evGW0@r2SCAN predicts that CsAgSnCl6 [P312] (+6.75% shear strain between [11-20] and [1-100]) has a calculated band-gap energy of 4.96 eV.